First-principles data

r2SCAN+SOC predicts that monoclinic ThMgRb₂Te₄ in P2/m, no. 10 has a valence-band spin splitting of 0.00 meV, a valence-band spin-splitting constant of 0.00 eV Å, a conduction-band spin splitting of 0.00 meV and a conduction-band spin-splitting coefficient α of 0.00 eV Å.
r2SCAN+SOC predicts that triclinic C₁₈H₁₁IN₂O in P-1, no. 2 has a valence-band spin splitting of 0.00 meV, a valence-band spin-splitting constant of 0.00 eV Å, a conduction-band spin splitting of 0.00 meV and a conduction-band spin-splitting coefficient α of 0.00 eV Å.